At the r2SCAN+rVV10 level, C28H34CdN6O10 (P-1) shows a ratio of bulk to shear moduli (K/G) of 2.81, a P-wave velocity V_P of 4.10 km s⁻¹, a transverse sound velocity of 2.01 km s⁻¹, an average sound velocity of 2.26 km s⁻¹, a Debye temperature θ_D of 323 K and a minimum lattice thermal conductivity of 1.0 W/m·K.
According to r2SCAN, CrCo2Zn (P4/mmm) (remark: metallic, and in good metals electrons carry most of the heat) has a ratio of bulk to shear moduli (K/G) of 1.81, a P-wave velocity V_P of 5.45 km s⁻¹, a transverse sound velocity of 3.07 km s⁻¹, an average sound velocity of 3.42 km s⁻¹, a Debye temperature θ_D of 448 K and a minimum lattice thermal conductivity of 1.2 W/m·K.
According to r2SCAN, Nb2VAlB8 (P6/mmm) (remark: metallic, and in good metals electrons carry most of the heat) has a ratio of bulk to shear moduli (K/G) of 1.37, a P-wave velocity V_P of 9.56 km s⁻¹, a transverse sound velocity of 5.82 km s⁻¹, an average sound velocity of 6.43 km s⁻¹, a Debye temperature θ_D of 930 K and a minimum lattice thermal conductivity of 2.8 W/m·K.
At the r2SCAN level, PtBe₁₂ (I4/mmm) (remark: metallic, and in good metals electrons carry most of the heat) shows a ratio of bulk to shear moduli (K/G) of 1.59, a P-wave velocity V_P of 7.42 km s⁻¹, a transverse sound velocity of 4.34 km s⁻¹, an average sound velocity of 4.81 km s⁻¹, a Debye temperature θ_D of 705 K and a minimum lattice thermal conductivity of 2.2 W/m·K.
According to r2SCAN+rVV10, C₉H₁₀N₃O₉Sm (P1̄) has a ratio of bulk to shear moduli (K/G) of 2.51, a P-wave velocity V_P of 3.98 km s⁻¹, a transverse sound velocity of 2.03 km s⁻¹, an average sound velocity of 2.28 km s⁻¹, a Debye temperature θ_D of 314 K and a minimum lattice thermal conductivity of 0.96 W/m·K.
According to r2SCAN, HfZr₂Pd₄P₄ (Pm) (remark: metallic, and in good metals electrons carry most of the heat) has a ratio of bulk to shear moduli (K/G) of 2.21, a P-wave velocity V_P of 5.40 km s⁻¹, a transverse sound velocity of 2.87 km s⁻¹, an average sound velocity of 3.21 km s⁻¹, a Debye temperature θ_D of 373 K and a minimum lattice thermal conductivity of 0.95 W/m·K.
At the r2SCAN level, SrRhSn₃ (I4mm) (remark: metallic, and in good metals electrons carry most of the heat) shows a ratio of bulk to shear moduli (K/G) of 2.78, a P-wave velocity V_P of 3.84 km s⁻¹, a transverse sound velocity of 1.89 km s⁻¹, an average sound velocity of 2.12 km s⁻¹, a Debye temperature θ_D of 214 K and a minimum lattice thermal conductivity of 0.49 W/m·K.
At the r2SCAN+rVV10 level, Y₆Bi₅Te (C2/m) (remark: metallic, and in good metals electrons carry most of the heat) shows a ratio of bulk to shear moduli (K/G) of 1.61, a P-wave velocity V_P of 3.84 km s⁻¹, a transverse sound velocity of 2.24 km s⁻¹, an average sound velocity of 2.48 km s⁻¹, a Debye temperature θ_D of 236 K and a minimum lattice thermal conductivity of 0.47 W/m·K.
According to r2SCAN, Y₃CoB₇ (Cmcm) (remark: metallic, and in good metals electrons carry most of the heat) has a ratio of bulk to shear moduli (K/G) of 1.13, a P-wave velocity V_P of 8.06 km s⁻¹, a transverse sound velocity of 5.13 km s⁻¹, an average sound velocity of 5.64 km s⁻¹, a Debye temperature θ_D of 746 K and a minimum lattice thermal conductivity of 2.0 W/m·K.
According to r2SCAN, Ba₃SrNb₂O₉ (P3̄m1) has a ratio of bulk to shear moduli (K/G) of 1.74, a P-wave velocity V_P of 5.42 km s⁻¹, a transverse sound velocity of 3.09 km s⁻¹, an average sound velocity of 3.43 km s⁻¹, a Debye temperature θ_D of 408 K and a minimum lattice thermal conductivity of 1.0 W/m·K.
At the r2SCAN+rVV10 level, GaSe₂ (P1̄) shows a ratio of bulk to shear moduli (K/G) of 1.79, a P-wave velocity V_P of 2.80 km s⁻¹, a transverse sound velocity of 1.59 km s⁻¹, an average sound velocity of 1.76 km s⁻¹, a Debye temperature θ_D of 178 K and a minimum lattice thermal conductivity of 0.38 W/m·K.
At the r2SCAN level, SrRhZnSi₂ (I4̄m2) (remark: metallic, and in good metals electrons carry most of the heat) shows a ratio of bulk to shear moduli (K/G) of 1.87, a P-wave velocity V_P of 5.38 km s⁻¹, a transverse sound velocity of 3.00 km s⁻¹, an average sound velocity of 3.34 km s⁻¹, a Debye temperature θ_D of 380 K and a minimum lattice thermal conductivity of 0.92 W/m·K.
At the r2SCAN level, La₄AgAu₃ (Pmm2) (remark: metallic, and in good metals electrons carry most of the heat) shows a ratio of bulk to shear moduli (K/G) of 4.70, a P-wave velocity V_P of 3.00 km s⁻¹, a transverse sound velocity of 1.22 km s⁻¹, an average sound velocity of 1.38 km s⁻¹, a Debye temperature θ_D of 136 K and a minimum lattice thermal conductivity of 0.33 W/m·K.
According to r2SCAN, CaCoNiSi₂ (I4̄m2) (remark: metallic, and in good metals electrons carry most of the heat) has a ratio of bulk to shear moduli (K/G) of 1.46, a P-wave velocity V_P of 6.67 km s⁻¹, a transverse sound velocity of 3.99 km s⁻¹, an average sound velocity of 4.42 km s⁻¹, a Debye temperature θ_D of 533 K and a minimum lattice thermal conductivity of 1.3 W/m·K.
At the r2SCAN+rVV10 level, Sr2Sn2As2P (C2/m) (remark: metallic, and in good metals electrons carry most of the heat) shows a ratio of bulk to shear moduli (K/G) of 2.22, a P-wave velocity V_P of 3.89 km s⁻¹, a transverse sound velocity of 2.07 km s⁻¹, an average sound velocity of 2.31 km s⁻¹, a Debye temperature θ_D of 224 K and a minimum lattice thermal conductivity of 0.47 W/m·K.
According to r2SCAN, Rh₃CuIn₄ (I4/mmm) (remark: metallic, and in good metals electrons carry most of the heat) has a ratio of bulk to shear moduli (K/G) of 3.76, a P-wave velocity V_P of 4.38 km s⁻¹, a transverse sound velocity of 1.94 km s⁻¹, an average sound velocity of 2.19 km s⁻¹, a Debye temperature θ_D of 256 K and a minimum lattice thermal conductivity of 0.71 W/m·K.